r2SCAN+rVV10 with HSE06 band edges gives interstitial Li in VO(PO4) (P4/n) a donor level (0/1+) above Ev of 2.23 eV and a donor ionization energy (0/1+) of 0.87 eV.
r2SCAN predicts that Ba2Mg3In2 (C2/m) has a magnitude of CQ(In) of 137 MHz and a highest NQR transition frequency for In of 22.8 MHz.
r2SCAN+rVV10 predicts that SnGeSe4 (I-4) has a volume of 29.0 Å^3/atom.
r2SCAN gives LaGa2Al4 (Cmmm) a formation energy of -0.32 eV atom⁻¹.
r2SCAN predicts that Mo1 O5 Zr1 (C2/c) has a mean Bader atomic volume of zirconium of 10.4 Å3, a mean Bader atomic volume of molybdenum of 11.3 Å3 and a mean Bader atomic volume of oxygen of 18.5 Å3.
r2SCAN gives Ga3 Rh2 Sc2 (C2/m) a volume of 16.7 Å^3/atom.
r2SCAN with HSE06 band edges predicts that an As monovacancy (V_As) in As1 P1 Sn1 Zn1 (I212121) (optimal growth conditions for forming the defect) (remark: further charges may be stable) has an E_f(q = 0, EF = E_VBM) of 1.23 eV and an E_f(q = -1, EF = E_VBM) of 1.91 eV.
HSE06+SOC predicts that Ag1 In1 Se3 Zn1 (Cm) has a Seebeck coefficient S of the undoped material in its most conductive direction at 600 K of -207 uV/K, a Seebeck coefficient S of the undoped material in its most conductive direction at 900 K of -122 uV/K, a S (undoped, second-best conducting axis, 600 K) of -677 uV/K, a S (undoped, second-best conducting axis, 900 K) of -466 uV/K, a Seebeck coeff. (intrinsic, 3rd most conductive direction, 600 K) of -799 uV/K and a Seebeck coeff. (intrinsic, 3rd most conductive direction, 900 K) of -548 uV/K.